First-principles data

r2SCAN gives the AlSiCN(1 3 0) surface [Pmn2_1] a surface energy γ of 2.55 J m-2.

r2SCAN gives the Sc3GaO6(12-32) surface [R-3] a surface energy γ of 1.57 J m-2.

r2SCAN predicts that the K4Al3Si3O12(2 1 0) surface [P-43n] (remark: perhaps lowered by a distortion) has a surface energy γ of 0.88 J m-2.

r2SCAN gives the YB4(2 1 1) surface [P4/mbm] a surface energy γ of 2.17 J m-2.

r2SCAN gives the (010) surface of PbW2Re2O12 [Fmmm] a surface energy γ of 0.91 J m-2.

PET-OMAD-S (machine-learned potential) predicts that the MgZn2O3(1 1 0) surface [C222_1] (thickness t = 8.6 Å) has a surface energy γ of 1.76 J m-2.

r2SCAN+U predicts that the CrHfSbO6(2-1-14) surface [P-31c] has a surface energy γ of 1.59 J m-2.

r2SCAN+rVV10 gives the PbLa3Sb4Se4S8(0 0 1) surface [P1] a surface energy γ of 0.51 J m-2.

r2SCAN predicts that the ordered ZnI1.5Cl1.5(0 0 1) surface [C2] has a surface energy γ of 0.12 J m-2.

r2SCAN+rVV10 gives the Co5NiAl6(1 0 0) surface [P2/m] (thickness t = 12.0 Å) (remark: doubtful: it includes the strain energy of another functional's geometry) a surface energy γ of 2.50 J m-2.

r2SCAN gives the (110) surface of famatinite Cu3SbS4 [I-42m] a surface energy γ of 0.34 J m-2.

r2SCAN gives the Na4Pt7Ga6(1 0 0) surface [Im-3m] a surface energy γ of 0.99 J m-2.

r2SCAN predicts that the Co3AlTiO8(01-15) surface [R-3m] (treated as non-magnetic) (remark: may be polar) has a surface energy γ of 1.41 J m-2.

MACE-MPA-0 (machine-learned potential) gives the Ti2PdSi2(1 0 0) surface [P4/mbm] (thickness t = 6.2 Å) a surface energy γ of 1.98 J m-2.

HISS predicts that the (110) surface of Zr4CrZn3 [P4/mmm] (4.6 Å film) (remark: doubtful: it includes the strain energy of another functional's geometry) has a surface energy γ of 1.51 J m-2.

r2SCAN predicts that the (110) surface of CrB-type ScSi [Cmcm] (ending in Sc over Si) has a surface energy γ of 1.93 J m-2.